[r2SCAN meta-GGA] Ac3Au3As4 (I-43d): mean atomic volume = 25.6 Å^3/atom
[HSE06+SOC] SrP₃ (C2/m): undoped thermopower S at 600 K with relaxation time inversely proportional to the DOS = -617 uV/K, undoped thermopower S at 900 K with relaxation time inversely proportional to the DOS = -380 uV/K
[DFT (PBEsol)] RbNaMg₂As₂ (P4mm) (remark: doubtful): mean electronic dielectric constant ε∞ = 8.017, direction-averaged n(0) = 2.832
[r²SCAN+rVV10] C₁₀H₁₂N₂O₁₁S₂U (P1̄): dNN(H–O) = 0.98 angstrom, dNN(N–H) = 1.02 angstrom, dNN(H–C) = 1.08 angstrom, C–C nearest-neighbor distance = 1.37 angstrom, dNN(O–S) = 1.45 angstrom, dNN(U–O) = 1.78 angstrom
[PBEsol+SOC] L11 PtCu: (1/ρ)(dρ/dT) at 300 K = 0.36 % per K, volume resistivity at 77 K = 0.68 μΩ-cm, resistivity of a 8 nm nanowire along the most favorable of the three axes at 300 K = 8.3 μΩ-cm, current-weighted carrier mean free path ℓ (300 K) = 24 nm, Drude momentum relaxation time at 300 K = 29 fs, electron thermal conductivity ke at 300 K (WF law) = 180 W/m-K
[r2SCAN meta-GGA] Zn₄NiAu (P4/mmm), constrained to the Pt₄NiAu lattice: electronic density of states near the Fermi level (within about 0.2 eV) = 0.359 states/eV per atom
[Meep, on PBEsol] Nb2IrAl3 (P63/mmc), gap: HSE06: reticle-induced offset in best focus between two pitches = 6.4 nm, image contrast of the mask's dense lines = 95.7 %
[r2SCAN meta-GGA] Fe₃Ni₁₂Cu (P4/mmm): mean atomic volume = 10.8 Å^3/atom
[DD-RSH-CAM] α-silver gallium oxide, point defect Si_Ga (remark: further charges may be stable): (0/1+) thermodynamic transition level above the valence band edge = 2.60 eV, (0/1+) thermodynamic transition level below the conduction band edge = 0.04 eV
[r2SCAN meta-GGA] CuZnGa₃ (C2/m): Cu 3d partial density of states at the Fermi level per eV per Cu atom = 0.10, Zn 3d partial density of states at the Fermi level per eV per Zn atom = 0.010, Ga 4s partial density of states at the Fermi level per eV per Ga atom = 0.093, Ga 4p partial density of states at the Fermi level per eV per Ga atom = 0.32
[r2SCAN meta-GGA] potassium lutetium double phosphate (P2₁/m), temperature: 300 K: wavenumber below which vibrational modes carry 90% of the heat current = 233 cm-1
[r2SCAN meta-GGA] CoPtAl2 (Fm-3m): bulk modulus B0 = 183 GPa
[DFT-LDA] Hf₂ZrSeTe₅ (P3m1), at p = 8 GPa: electronic density of states near the Fermi level (within about 0.2 eV) = 0.362 states/eV per atom
[DD-RSH-CAM] Mg2InPN4 (Pmn21), N vacancy, site 4b at 0.21 0.82 0.1: (1−/0) thermodynamic transition level above the valence band edge = 3.56 eV, (1−/0) thermodynamic transition level below the conduction band edge = 0.35 eV
[r²SCAN with HSE06 band edges] monoclinic CuGaOS (P2₁/c), dysprosium replacing copper, defect formation energy minimized over growth conditions (remark: further charges may be stable): defect formation energy at the valence band maximum (q = +2) = 2.91 eV, defect formation energy at the valence band maximum (q = +1) = 4.13 eV, defect formation energy at the valence band maximum (q = 0) = 5.43 eV
[HSE06 hybrid DFT] Nb₂₈.₅₇O₇₁.₄₃ glass, point defect C_O (remark: this method failed its lab check; a learned potential made the glass): standard deviation of the thermodynamic transition level ε(+2/+1) with respect to the VBM, over sites = 0.34 eV, standard deviation of the thermodynamic transition level ε(+1/0) with respect to the VBM, over sites = 0.42 eV, standard deviation of the thermodynamic transition level ε(+2/0) with respect to the VBM, over sites = 0.29 eV, standard deviation of the thermodynamic transition level ε(0/-2) with respect to the VBM, over sites = 0.19 eV, standard deviation of the thermodynamic transition level ε(+1/-2) with respect to the VBM, over sites = 0.18 eV
[r²SCAN+rVV10 with HSE06 band edges] benzene chromium tricarbonyl (P2₁/m), point defect Cl_O, 4f position, fractional coordinates 0.43, 0.06, 0.28: photoluminescence linewidth at 300 K for recombination of a conduction-band electron with the defect in charge state +1 = 0.61 eV
[r²SCAN+rVV10 with HSE06 band edges] Rb₂S₃ (010) on top of SrTiO₃ (100): valence band offset (Rb₂S₃ relative to SrTiO₃) = 1.60 eV, conduction band offset (Rb₂S₃ relative to SrTiO₃) = 0.658 eV
[r²SCAN+rVV10] C₅H₈N₆O (P1̄): dNN(H–O) = 0.97 angstrom, dNN(H–N) = 1.01 angstrom, dNN(C–H) = 1.08 angstrom, dNN(C–N) = 1.31 angstrom
[r2SCAN meta-GGA] HfIn (C2/m): imaginary part of the interband dielectric function at 3 eV = 17, imaginary part of the interband dielectric function at 5 eV = 8.7
[r2SCAN meta-GGA] La₄CS₂ (Cmmm): electrical resistivity at 300 K = 54.1 μΩ-cm
[r²SCAN shifted to the HSE06 gap] CuV₂Te₂O₁₀ (P1̄): refractive index extrapolated to infinite wavelength = 2.33, high-frequency relative permittivity = 5.45, index of refraction at 589 nm = 2.45, birefringence in the long-wavelength limit = 0.227, double refraction for 589 nm light = 0.279, Abbe number = 15
[r2SCAN meta-GGA] Na₂Ta₂Se₃S (P3m1), +2% biaxial strain parallel to (0001): hole conductivity effective mass (directional harmonic mean) = 0.654 m₀, elastic strain energy = 8.568 meV/atom, mean in-plane normal stress in the tension-positive convention = 3.507 GPa
[PBEsol+DMFT] AlB2-type chromium diboride (P6/mmm): max. long-lived d moment (PM state) = 0.826 μ_B, largest instantaneous d-electron local moment = 2.031 μ_B, m*/m_band = 1.993
[the study of a defect (r²SCAN, against HSE06's band edges)] silver metaborate (Cc), point defect P_O: defect formation energy E_f (EF at midgap, most favorable chemical potentials) = 11.36 eV, defect formation energy at mid-gap on the lowest-energy site under the most favorable growth conditions = 11.36 eV
[r2SCAN meta-GGA] D019 Ni₃In, (101̄1) surface, outermost layer 2 Ni, subsurface NiIn: surface energy per unit area = 1.76 J m-2
[r²SCAN+rVV10 with HSE06 band edges] Be₂Te₇Cl₆ (Pnnm), point defect Hᵢ: (0/1+) thermodynamic transition level above the valence band edge = 0.98 eV, (0/1+) thermodynamic transition level below the conduction band edge = 0.82 eV, (1−/0) thermodynamic transition level above the valence band edge = 1.11 eV, (1−/0) thermodynamic transition level below the conduction band edge = 0.69 eV
[r2SCAN meta-GGA] LaNi5P3 (Cmcm): lanthanum electric field gradient (Vzz) = 4.32 ×10²¹ V/m², ηQ(La) = 0.11, magnitude of the La quadrupole coupling constant = 21.5 MHz, highest zero-field quadrupole resonance frequency of the La nuclei = 4.61 MHz
[r2SCAN meta-GGA] Ba3Zn4Ge4 (Immm), (010) surface, ending in Ba3Zn4Ge4 over Ba3Zn4Ge4: E_vac − EF = 3.37 eV
[DFT (PBEsol)] Mg₄BiAsN₆ (Cm): effective mass of electrons = 0.23 m₀
[DFT (PBEsol)] Sc3GaN4 (C2/m): frequency of the lowest Γ-point optical mode (negative values denote imaginary frequencies) = 110.5 cm-1, Tr(κL)/3 at 300 K = 6.955 W/m-K, κl,avg (300 K, no isotope scattering) = 6.967 W/m-K
[r2SCAN meta-GGA] La₈Ni₂Rh (C2/m): La 5d partial density of states at the Fermi level per eV per La atom = 0.90, La 4f partial density of states at the Fermi level per eV per La atom = 0.096, Rh 4d partial density of states at the Fermi level per eV per Rh atom = 0.16, Ni 3d partial density of states at the Fermi level per eV per Ni atom = 0.22